Calculated properties

RbTlNiCl6 in No. 149 by r²SCAN+U+rVV10 => Nv at 300 K 5.6e+20 cm⁻³, E(VB) − E(VB−1) in the spin channel of the valence-band maximum 0.00 eV, splitting between the highest spin-up and highest spin-down valence states 0.24 eV
YBiFe2O6 in No. 146 by r²SCAN+U => Nv at 300 K 2.7e+20 cm⁻³, E(VB) − E(VB−1) in the spin channel of the valence-band maximum 0.35 eV, splitting between the highest spin-up and highest spin-down valence states 0.00 eV